Calculated properties

* BiCu2O4 [I41/a]: DFT (r2SCAN) energy above hull 0.0 meV/atom, cohesive energy 4.00 eV/atom, density 8.19 g/cm³, formation energy with spin-orbit coupling -0.864 eV/atom
* NaPd(SO4)2 [C2/m]: DFT (r2SCAN) energy above hull 2 meV/atom, cohesive energy 4.15 eV/atom, density 3.52 g/cm³
* NbO(AsO4) [P4/n]: DFT (r2SCAN) energy above hull 0.0 meV/atom, cohesive energy 5.47 eV/atom, density 4.67 g/cm³
* cubic BiK₃ [Fm-3m]: r2SCAN+rVV10 energy above hull 0.0 meV/atom, cohesive energy 1.83 eV/atom, density 3.49 g/cm³, formation energy with spin-orbit coupling -0.492 eV/atom; vs lab value: BiK3 (Na3Bi type, P63/mmc): formation enthalpy = -54.1 kcal/mol (298 K); BiK3 (P63/mmc): density = 2.98 g/cm³
* C₁₅H₁₂N₂OS [P-1]: r2SCAN+rVV10 energy above hull 209 meV/atom, cohesive energy 5.18 eV/atom, density 1.50 g/cm³
* Pd₂NiK₃O₆ [C2/m]: r2SCAN+U energy above hull 57 meV/atom, density 5.24 g/cm³
* FePbO₄ [P2/c]: r2SCAN+U energy above hull 117 meV/atom, density 7.84 g/cm³, formation energy with spin-orbit coupling -1.081 eV/atom
* Fr₂Se₃ [Cmc2₁]: r2SCAN+rVV10 energy above hull 0.0 meV/atom, density 5.85 g/cm³, formation energy with spin-orbit coupling -0.959 eV/atom
* AmBa₂SbO₆ [R-3]: DFT (r2SCAN) energy above hull 0.0 meV/atom, cohesive energy 5.33 eV/atom, density 7.78 g/cm³, formation energy with spin-orbit coupling -2.752 eV/atom
* In₆Br₅Cl [Immm]: r2SCAN+rVV10 energy above hull 52 meV/atom, cohesive energy 2.78 eV/atom, density 5.25 g/cm³
* Ca₂SiTe₄ [Pnma]: r2SCAN+rVV10 energy above hull 50 meV/atom, cohesive energy 3.84 eV/atom, density 4.18 g/cm³, formation energy with spin-orbit coupling -1.078 eV/atom
* Co₂Na₅O₅ [C2/c]: r2SCAN+U energy above hull 4 meV/atom, density 3.17 g/cm³